First-principles data

According to r²SCAN, the Pr2O2Te(101) surface in No. 139 (Pr termination above O) (remark: 4f levels left out) has a mean tensile surface stress (τ11 + τ22)/2 of 0.4 N/m.
At the r2SCAN+U level, a random alloy of Ca0.5Sr0.5V4O9 in P4/n shows a mean magnitude of ms(V) inside atomic spheres of 0.70 μ_B.
At the r²SCAN level, barium platinum silicide (BaPt2Si2) in No. 15 shows a Ba 5p orbital occupancy per atom of 6.0, a barium 5p band centre (filled states only, Fermi level at zero) of -13.68 eV, a Pt 5d orbital occupancy per atom of 9.0, a platinum 5d band centre (filled states only, Fermi level at zero) of -4.25 eV, a Si 3p orbital occupancy per atom of 3.0 and a silicon 3p band centre (filled states only, Fermi level at zero) of -3.85 eV.
At the r²SCAN level, the B33 HfNi(021) surface in No. 63 (half a plane of Ni termination above Ni and, on the other side, half a plane of Ni termination above Hf) shows an average surface formation energy of 2.51 J/m2 and a mean direction-averaged surface stress (tensile positive) of 1.0 N/m.
At the GGA-PBEsol level, K2HfCl2Br4 in No. 12 shows a lowest ω_opt(Γ) (< 0 if imaginary) of -27.78 1/cm, an average electronic part of the relative permittivity of 3.321 and an orientationally averaged refractive index in the long-wavelength limit of 1.822.
According to r2SCAN+rVV10, the Ta2C(01-11)/LaNbO4(010) interface (remark: this method failed a lab check: work of separation) has a W_sep of 1.50 J/m2.
At the GGA-PBEsol level, the Se_Br defect in CaHSBr in No. 186 (substituted fraction x = 1/18) shows a cell spin magnetic moment of 1 μ_B and a maximum local spin moment of 0.619 μ_B.
According to r²SCAN, sodium titanium nitride (NaTi2N3) in No. 164 has a calculated density of 4.20 g cm⁻³ and a crystal binding energy relative to isolated atoms of 5.64 eV atom⁻¹.
According to r²SCAN, F on O's site next to a vacancy of Hf in HfO2 in Pca21 (remark: F_O–v_Hf(+1) can rearrange into a lower defect; the host may rearrange around F_O–v_Hf(+1); the host may rearrange around F_O–v_Hf(0); F_O–v_Hf can rearrange into a lower defect) has a (+1/0) defect level above the top of the valence band of 0.29 eV.
According to r²SCAN, strontium zinc sulfide (Sr4ZnS5) in No. 139 has a formation energy from the elements of -2.01 eV atom⁻¹.
At the r²SCAN level, the Hf-Zr-Ti-In compound HfZrTiIn in No. 129 shows a formation energy from the elements of -0.18 eV atom⁻¹.
At the PBE+U level, Co6SnO8 in I4/mmm shows a maximum local spin moment of 2.640 μ_B.
According to r²SCAN, RaPbSi2O6 in No. 63 (T/K = 300) has an intragranular κ_lat along the b axis (grain size 100 nm) of 0.77 W/mK.
At the r2SCAN+rVV10 with HSE06 band edges level, the N_Te defect in In2TeSe2 in No. 109 (growth conditions most conducive to defect formation) shows a defect formation energy at the valence band maximum (q = 0) of 4.09 eV and a defect formation energy at the valence band maximum (q = -1) of 5.38 eV.
At the DFT-LDA level, Pb3Sn2SeTe4 in I4mm shows a formation energy from the elements of -0.35 eV atom⁻¹.
According to v2-sregTM, the Cr-Pt-In compound CrPt2In in No. 123 has a computed band-gap energy of 0.00 eV.
According to r2SCAN+SOC, holes in Ag2GeTe3 in Cmc21 (remark: The undoped crystal's own electrons and holes change the coefficient by 10 μV/K or more up to 10¹⁸ per cm³ at 300 K, up to 10¹⁹ at 600 K and up to 10²⁰ at 900 K, and the second set's often at heavier doping and lower temperature too. Those values, of which some even have their sign reversed, hang on the gap, and on giving electrons and holes the same relaxation time. r2SCAN usually makes a gap too narrow. HSE06 gives these bands a gap of 0.44 eV) has a (PF/τ)_max (300 K, abs(S) ≥ 100 μV/K) of 3.9 ×10¹⁰ W/(m K² s).
According to HSE, In3PAsSb in No. 6 (uniaxial strain ε = -1.2% along [100]) has a computed minimum direct band gap of 0.234 eV.
According to r²SCAN, the Ir-Sn compound Ir7Sn in No. 225 has a Poisson's ratio from the Hill-averaged bulk and shear moduli of 0.272, a polycrystalline longitudinal sound velocity of 5.263 km s⁻¹, a polycrystalline shear wave velocity of 2.943 km s⁻¹ and a θD^el of 396.8 K.
According to r2SCAN+rVV10, thallium lead protactinium bromide (Tl2PbPaBr8) in No. 10 has an unsigned on-site spin magnetic moment (Pa, w/ SOC) of 0.89 μ_B and a net spin moment μS from a spin-orbit calculation of 0.93 μB per formula unit.
At the r²SCAN level, the Mg-Co compound Mg5Co in No. 12 shows an atomic volume of 19.7 Å^3/atom.
At the r2SCAN+rVV10 level, Ra2AsCl in R-3m shows an energy above the convex hull of 0.0 meV/atom, a crystal binding energy relative to isolated atoms of 3.83 eV atom⁻¹, a calculated density of 5.95 g cm⁻³ and a formation energy per atom including spin-orbit coupling of -1.897 eV atom⁻¹.
At the r2SCAN-L level, the Sb_Te defect (site 1 of 2) in tin telluride (SnTe2) in No. 186 (substituted fraction x = 1/16) shows a DOS within ~0.4 eV of EF of 0.480 states/eV per atom.
According to r²SCAN, CsRbK2Cd4As4 in No. 12 (uniaxial strain ε = +1.2% along [001]) has a longest Rb bond length in the first coordination shell of 3.896 Å and an average transverse strain of -0.321 %.
At the TASK level, TlHBr2 in I4/mcm shows a me* of 0.40 m_e.
At the r²SCAN level, hafnium copper telluride (Hf6CuTe2) in No. 189 shows a formation energy from the elements of -0.42 eV atom⁻¹.
According to HSE, the F_Te defect in Ag2ZnSiTe4 in No. 82 has a (+1/-1) defect level above the top of the valence band of 1.29 eV and a (+1/-1) defect level below the bottom of the conduction band of 0.27 eV.
According to r²SCAN, the Sr-Mg-Ag compound Sr3Mg2Ag7 in No. 166 has an electric field gradient Vzz at Mg of -0.76 ×10²¹ V/m², an asymmetry parameter of the electric field gradient at Mg of 0.00, a Mg quadrupolar coupling constant CQ (absolute value) of 3.66 MHz and a highest-frequency Mg NQR line of 1.10 MHz.
According to r2SCAN+U and HSE06, Ba2Ni(BO3)2 in C2/m has a frequency of the strongest IR mode of 1197 1/cm, an integrated IR intensity (strongest peak) of 2804 km/mol, a ΣI_IR of 8496 km/mol and a max. polar LO freq. of 1329 1/cm.
According to r²SCAN, the Co-Ni-Cu-Sn compound Co2NiCu3Sn6 in No. 148 (external pressure of 8 GPa) (remark: without LO-TO splitting) has a highest optical phonon frequency at Γ of 282 1/cm.
At the HSE06+SOC level, hole-type charge carriers in indium chloride (InCl) in No. 63 shows a S at carrier concentration 1e+18 cm⁻³ and T = 900 K of 584 μV K⁻¹, a S at carrier concentration 1e+19 cm⁻³ and T = 900 K of 386 μV K⁻¹, a S at carrier concentration 1e+20 cm⁻³ and T = 900 K of 193 μV K⁻¹ and a S at carrier concentration 1e+21 cm⁻³ and T = 900 K of 41 μV K⁻¹.
At the r²SCAN level, Pu2Pd2In in P4/mbm shows a root-mean-square displacement of Pu along one axis at 0 K of 0.033 Å, a root-mean-square displacement of Pd along one axis at 0 K of 0.043 Å and a root-mean-square displacement of In along one axis at 0 K of 0.042 Å.